With r2SCAN+rVV10 and r2SCAN, we obtain for CsYZnTe₃ (space group Cmcm, no. 63) a hole polaron coupling constant (Froehlich alpha) of 1.54, an E_bind of the hole polaron of 28 meV, a hole effective mass including the polaron correction of 0.59 m₀ and an average longitudinal optical (LO) phonon energy of 19 meV.
With r2SCAN+rVV10 and r2SCAN, we obtain for Ca₆Se₅S (space group C2/m, no. 12) a hole polaron coupling constant (Froehlich alpha) of 1.67, an E_bind of the hole polaron of 60 meV, a hole effective mass including the polaron correction of 1.0 m₀ and an average longitudinal optical (LO) phonon energy of 35 meV.
With r2SCAN+rVV10 and r2SCAN, we obtain for MgBeSn2As4 (space group I-4) a hole polaron coupling constant (Froehlich alpha) of 0.193, an E_bind of the hole polaron of 6.1 meV, a hole effective mass including the polaron correction of 0.34 m₀ and an average longitudinal optical (LO) phonon energy of 32 meV.